Simulation summary

| Compound | Space group | Theory | Result |
|---|---|---|---|
| CsF6LuRb2 | Fm-3m, cubic | r2SCAN | unit-cell volume (Z = 4) 936.4 Å³ |
| CoLa3O | Pm-3m, cubic | r2SCAN | volume of the unit cell 125.1 Å³; number of formula units Z 1; volume per atom 25.01 Å³ |
| CdMg2O4Zn | R-3m, rhombohedral | MACE-MPA-0 (machine-learned potential) | volume of the conventional unit cell (hexagonal axes) 257.2 Å³; number of formula units Z 3; volume per atom 10.72 Å³ |
| CdS2Sn | P3m1, trigonal | PET-MAD-S 1.6 (machine-learned potential) | unit cell volume (4 atoms) 103.2 Å³; volume per atom 25.81 Å³ |
| MgN4P2 | I-4, tetragonal | r2SCAN+rVV10 | unit cell volume (14 atoms) 149.9 Å³ |
| AlAs2B4P3 | R3m, rhombohedral | revPBE0 | conventional cell volume (hexagonal axes) 424.0 Å³; number of formula units Z 3 |
| C4Ta5Ti3 | P3m1, trigonal | PET-MAD-S 1.6 (machine-learned potential) | unit cell volume (12 atoms) 160.7 Å³ |
| GeIrSr | P4/nmm, tetragonal | r2SCAN+rVV10 | unit cell volume (Z = 2) 143.7 Å³ |
| TaNbN2 | Amm2 | PBE | cell volume V 175.0 Å³; number of formula units Z 4; volume per atom 10.94 Å³ |
| AlN | P6_3/mmc, hexagonal | r2SCAN | conventional cell volume 33.64 Å³; number of formula units Z 2; volume per atom 8.411 Å³ |
| NiCuIn | Amm2 | PBEsol | volume of the unit cell (Z = 4) 189.1 Å³; volume per atom 15.76 Å³ |
| Hf2N | P4_2/mnm, tetragonal | r2SCAN | cell volume V (Z = 2) 92.16 Å³; volume per atom 15.36 Å³ |
| Li2O4Se | P2_1/c, monoclinic | PBEsol | volume of the unit cell 364.6 Å³; number of atoms in the cell 28; volume per atom 13.02 Å³ |
| Ag3CuLi4S4 | I-42m, tetragonal | r2SCAN | cell volume V (Z = 2) 409.4 Å³ |
| NaRuWO6 | F-43m | r2SCAN | volume of the conventional unit cell 440.3 Å³; number of formula units Z 4; volume per atom 12.23 Å³ |
| FePTa | Pnma, orthorhombic | PBEsol | unit cell volume 148.2 Å³; number of formula units Z 4 |
| HgMg2S2Te2Zn | Fmm2, orthorhombic | vdW-DF2 | unit cell volume 959.8 Å³; number of formula units Z 4 |
| STe2Zn3 | Cmc2_1, orthorhombic | r2SCAN | cell volume 606.4 Å³; number of atoms in the cell 24; volume per atom 25.27 Å³ |
| Ga2AsSb | P21 | r2SCAN+D3(BJ) | unit cell volume 164.4 Å³; number of formula units Z 2; volume per atom 20.56 Å³ |
| AgLaO | P4/nmm, tetragonal | r2SCAN | conventional cell volume 128.3 Å³; number of formula units Z 2 |
| GeHgV6 | Pm-3, cubic | PBE | unit cell volume (8 atoms) 114.9 Å³ |
| rock-salt AgCl | Fm-3m | PBE | unit cell volume 176.6 Å³; number of formula units Z 4 |
| Al3Ca2H3O8 | Cmce, orthorhombic | r2SCAN | unit cell volume (128 atoms) 1404 Å³; volume per atom 10.97 Å³ |
| Cu2GaTe4Tl | I-4, tetragonal | r2SCAN | unit cell volume 469.6 Å³; number of formula units Z 2 |